DFT results

Calculations on MoIr₅Ga₄ (space group P4/mmm) with r2SCAN yield an electronic density of states at the Fermi level N(EF) of 0.33 per eV per atom.